Calculated properties

1. BaMg2As2(0001) (P-3m1) deposited on CaF2(111) (Fm-3m): r2SCAN+rVV10 with HSE06 band edges valence band offset Ev(BaMg2As2) − Ev(CaF2) 6.31 eV, conduction band offset Ec(BaMg2As2) − Ec(CaF2) -1.61 eV
2. GeSe(100) (Pnma) deposited on Nd2O2S(0001) (P-3m1): r2SCAN+rVV10 with HSE06 band edges (remark: 4f levels left out) valence band offset Ev(GeSe) − Ev(Nd2O2S) 1.52 eV, conduction band offset Ec(GeSe) − Ec(Nd2O2S) -1.04 eV
3. KAlF4(102) (P4/mbm) deposited on AgAlS2(110) (I-42d): r2SCAN+rVV10 with HSE06 band edges valence band offset Ev(KAlF4) − Ev(AgAlS2) -4.56 eV, conduction band offset Ec(KAlF4) − Ec(AgAlS2) 1.95 eV
4. LaCuO2(01-12) (R-3m) deposited on ZnS(10-10) (P6_3mc) [4H polytype]: r2SCAN+rVV10 with HSE06 band edges valence band offset Ev(LaCuO2) − Ev(ZnS) 0.559 eV, conduction band offset Ec(LaCuO2) − Ec(ZnS) 0.934 eV
5. Ca3Ti2O7(100) (Cmc2_1) deposited on CdCN2(01-12) (R-3m): r2SCAN+rVV10 with HSE06 band edges valence band offset Ev(Ca3Ti2O7) − Ev(CdCN2) -0.606 eV, conduction band offset Ec(Ca3Ti2O7) − Ec(CdCN2) -0.171 eV
6. Pnma Ca2GeO4(010) on Pnma Ca2SiO4(010), fit 2: r2SCAN+rVV10 with HSE06 band edges valence band offset Ev(Ca2GeO4) − Ev(Ca2SiO4) -0.0908 eV, conduction band offset Ec(Ca2GeO4) − Ec(Ca2SiO4) -0.568 eV
7. AlInP2(112) (P-4m2) [zincblende (110)] deposited on AlInAs2(112) (P-4m2) [zincblende (110)], fit 2: r2SCAN+rVV10 (remark: not checked against measurements) valence band offset Ev(AlInP2) − Ev(AlInAs2) -0.49 eV, conduction band offset Ec(AlInP2) − Ec(AlInAs2) 0.18 eV
8. HoN(100) (Fm-3m) deposited on LaAlO3(100) (Pm-3m): r2SCAN+rVV10 with HSE06 band edges (remark: 4f levels left out) valence band offset Ev(HoN) − Ev(LaAlO3) 3.14 eV, conduction band offset Ec(HoN) − Ec(LaAlO3) -0.89 eV
9. LaYO3(110) (Pnma) deposited on 6H SiC(0001)B: r2SCAN+rVV10 with HSE06 band edges valence band offset Ev(LaYO3) − Ev(SiC) -2.61 eV, conduction band offset Ec(LaYO3) − Ec(SiC) 0.83 eV
10. SrHCl(001) (P4/nmm) deposited on SnO2(110) (P4_2/mnm): r2SCAN+rVV10 with HSE06 band edges valence band offset Ev(SrHCl) − Ev(SnO2) 1.73 eV, conduction band offset Ec(SrHCl) − Ec(SnO2) 3.91 eV
11. ZnAl2Se4(100) (I-4) deposited on ZnGa2S4(100) (I-4): r2SCAN+rVV10 with HSE06 band edges valence band offset Ev(ZnAl2Se4) − Ev(ZnGa2S4) 0.423 eV, conduction band offset Ec(ZnAl2Se4) − Ec(ZnGa2S4) 0.0791 eV
12. NaHF2(01-12) (R-3m) deposited on RuSi(100) (P2_13): r2SCAN+rVV10 with HSE06 band edges valence band offset Ev(NaHF2) − Ev(RuSi) -5.89 eV, conduction band offset Ec(NaHF2) − Ec(RuSi) 2.83 eV
13. I4/mmm Sr2TiO4(001) on Fm-3m RbH(100): r2SCAN+rVV10 with HSE06 band edges valence band offset Ev(Sr2TiO4) − Ev(RbH) -0.278 eV, conduction band offset Ec(Sr2TiO4) − Ec(RbH) -0.645 eV
14. P63/mmc Al5C3N(0001) on P63/mmc WS2(0001): r2SCAN+rVV10 with HSE06 band edges valence band offset Ev(Al5C3N) − Ev(WS2) 0.59 eV, conduction band offset Ec(Al5C3N) − Ec(WS2) 1.38 eV
15. AlInN2(010) (Pmc2_1) [wurtzite (10-10)] deposited on AgScO2(0001) (R-3m): r2SCAN+rVV10 with HSE06 band edges valence band offset Ev(AlInN2) − Ev(AgScO2) -0.56 eV, conduction band offset Ec(AlInN2) − Ec(AgScO2) -1.57 eV
16. Cmcm Ta3N5(110) on Pm-3m Sr3BiN(100): r2SCAN+rVV10 with HSE06 band edges valence band offset Ev(Ta3N5) − Ev(Sr3BiN) -1.98 eV, conduction band offset Ec(Ta3N5) − Ec(Sr3BiN) -0.472 eV
17. P-43m Cu3NbSe4(110) on Fd-3m La2Hf2O7(110): r2SCAN+rVV10 with HSE06 band edges valence band offset Ev(Cu3NbSe4) − Ev(La2Hf2O7) 2.59 eV, conduction band offset Ec(Cu3NbSe4) − Ec(La2Hf2O7) -1.16 eV
18. BP(110) (F-43m) deposited on LaScO3(001) (Pnma), fit 2: r2SCAN+rVV10 with HSE06 band edges valence band offset Ev(BP) − Ev(LaScO3) 3.85 eV, conduction band offset Ec(BP) − Ec(LaScO3) -0.0362 eV
19. AlSb(110) (F-43m) deposited on GeO2(10-11) (P3_121): r2SCAN+rVV10 with HSE06 band edges valence band offset Ev(AlSb) − Ev(GeO2) 4.21 eV, conduction band offset Ec(AlSb) − Ec(GeO2) 0.33 eV
20. MgGeAs2(001) (I-42d) deposited on Ga2O3(100) (C2/m): r2SCAN+rVV10 with HSE06 band edges valence band offset Ev(MgGeAs2) − Ev(Ga2O3) 2.96 eV, conduction band offset Ec(MgGeAs2) − Ec(Ga2O3) 0.31 eV
21. AgYTe2(001) (P-42_1m) deposited on Si2N2O(110) (Cmc2_1): r2SCAN+rVV10 with HSE06 band edges valence band offset Ev(AgYTe2) − Ev(Si2N2O) 1.42 eV, conduction band offset Ec(AgYTe2) − Ec(Si2N2O) -3.79 eV
22. Fm-3m ScN(100) on C2/c Nb2O5(111): r2SCAN+rVV10 with HSE06 band edges valence band offset Ev(ScN) − Ev(Nb2O5) 2.76 eV, conduction band offset Ec(ScN) − Ec(Nb2O5) -0.420 eV
23. Fm-3m CaF2(110) on P21/c LaTaO4(100): r2SCAN+rVV10 with HSE06 band edges valence band offset Ev(CaF2) − Ev(LaTaO4) -2.48 eV, conduction band offset Ec(CaF2) − Ec(LaTaO4) 2.02 eV
24. CdSnP2(110) (I-42d) deposited on CdGeAs2(110) (I-42d): r2SCAN+rVV10 with HSE06 band edges (remark: not checked against measurements) valence band offset Ev(CdSnP2) − Ev(CdGeAs2) -0.41 eV, conduction band offset Ec(CdSnP2) − Ec(CdGeAs2) 0.34 eV